Computed values

| compound | symmetry | theory | remark | result |
|---|---|---|---|---|
| AgBiPtS3 | P212121 | DFT-r2SCAN | - | mean Bader effective charge QB of Ag 0.43 e; mean Bader effective charge QB of Bi 1.28 e; mean Bader effective charge QB of Pt 0.18 e; mean Bader effective charge QB of S -0.63 e |
| ZrTi2Se6 | R-3, #148 | DFT (LDA) | doubtful: it includes the strain energy of another functional's geometry | formation energy from the elements -1.19 eV/atom |
| Ti2ZnN | Cmcm, #63 | the RPA on formation and cohesion (on r²SCAN's orbitals) | - | RPA cohesive energy 4.82 eV/atom |
| DyBr3 | C2/m, #12 | r²SCAN+rVV10 | - | electron m* (∥ b) 0.75 m0; electron effective mass along a direction 8° from [101] 0.93 m0; electron effective mass along a direction 11° from [10−1] 1.8 m0 |